First-principles data

Compound & Symmetry & System & Method & Remark & Result \\
\hline
nickel titanate (NiTiO3) & R3c & at 600 K & r2SCAN+U & - & phonon frequency below which 50% of the heat is carried for a grain size of 100 nm 117 cm^-1; phonon frequency below which 90% of the heat is carried for a grain size of 100 nm 266 cm^-1 \\
Li3Ag2Cu & Amm2 & - & DFT-HSE06 & doubtful: the cell and its end members may not have kept one structure & ΔH_mix relative to Ag5Cu (Amm2) and Li5Cu (Amm2) -133.6 meV atom⁻¹ \\
Y5Sb4Se & I4/mmm & - & r2SCAN+rVV10 & - & CIELAB lightness L* 68; CIELAB a* 0.00; b* 1; CIE 1976 a,b chroma 1 \\
InSe3 & P1 & - & r2SCAN and r2SCAN+rVV10 & signs depend on the cell's orientation & EO coefficient r12 1.93 pm/V; EO coefficient r52 -1.92 pm/V; EO coefficient r41 -1.86 pm/V; EO coefficient r31 -1.86 pm/V; EO coefficient r51 -1.36 pm/V; EO coefficient r63 -1.01 pm/V \\
AgCuSnTe3 & P21/m & - & DFT-PBEsol & - & ΔE_f -0.09 eV atom⁻¹ \\
half-Heusler HfPdSn & - & - & WC & - & computed direct band gap 1.258 eV \\
SrRh3Sb2 & C2/m & (201) surface & DFT-r2SCAN & - & electron work function 2.84 eV \\
C8H8N2S & P-1 & - & r2SCAN+rVV10 & - & CBM effective mass 2.70 m_e \\
cubic Fe(110)/rhombohedral KPrS2(10-14) interface & - & - & r2SCAN+rVV10 & - & shortest interfacial contact distance 2.36 Å; interface dipole potential step ΔV 1.91 eV \\
orthorhombic copper germanium selenide & - & - & r2SCAN+SOC & The undoped crystal's own electrons and holes change the coefficient by 10 μV/K or more up to 10²¹ per cm³ at 300 K, up to 10²¹ at 600 K and up to 10²¹ at 900 K, and the second set's often at heavier doping and lower temperature too. Those values, of which some even have their sign reversed, hang on the overlap, and on giving electrons and holes the same relaxation time. r2SCAN can close a real gap & S (undoped, 300 K) 3 uV/K; S (undoped, 600 K) -8 uV/K; S (undoped, 900 K) -12 uV/K \\
Ag2ZnGeTe4 & I-42m & - & DFT-r2SCAN & - & crystal density 5.858 g/cm^3; mean nearest-neighbour (NN) spacing 2.674 Å; length of lattice vector a 6.149 Å; length of lattice vector c 12.96 Å; Zn-site bond length averaged over the 4 nearest neighbours 2.691 Å \\
a-In–Sn–O (32.1 at.% In, 6.6 at.% Sn and 61.3 at.% O) & - & - & r2SCAN+rVV10 & a learned potential made the glass; this method failed its lab check; its conductivities tend to be low & κ_AF at 300 K 0.804 W/(m K); coefficient of thermal diffusivity at 300 K 0.324 mm²/s \\
Mg2NiRuAs2 & Ibam & - & DFT-r2SCAN & - & nearest-neighbour Ni–As distance 2.45 Å; nearest-neighbour Ru–As distance 2.49 Å; nearest-neighbour Mg–As distance 2.70 Å \\
TaRuIrAl & Pmmm & on the lattice of TaRuIrCo & DFT-PBEsol & - & density of electronic states g(E) within roughly 0.2 eV on either side of the Fermi level 0.756 states/eV per atom; average v_F 4.168 10⁵ m/s \\
Cu2HgMnS4 & I-42m & - & DFT-r2SCAN & - & D(E_F) with spin-orbit interaction 0.36 per eV per atom \\
CsAsSe2 & Pbca & - & r2SCAN+rVV10 & - & energy above the hull (EAH) 7 meV atom⁻¹; E_coh 3.07 eV atom⁻¹; crystal density 4.47 g/cm^3 \\